## Na₂LiScCl₆ (R3)
r2SCAN50 results
computed maximum gap around the Fermi energy: 9.015 eV
computed E_LUMO − E_HOMO: 9.015 eV

## ordered In₀.₃₇₅Ga₀.₆₂₅P (Fmm2), Ga-site Ge (Ge_Ga) (site 1 of 4), 1 in 10
revTPSS results
computed maximum gap around the Fermi energy: 0.911 eV
computed E_LUMO − E_HOMO: 0.000 eV

## ZnTe (F-43m)
WC results
computed maximum gap around the Fermi energy: 1.146 eV
computed E_LUMO − E_HOMO: 1.146 eV
experimental value: band gap 2.26 eV (cubic, 300 K)

## InAl3AsSb3 (Amm2), neutral As-on-In antisite, 32-atom cell
PBEsol results
computed maximum gap around the Fermi energy: 0.464 eV
computed E_LUMO − E_HOMO: 0.464 eV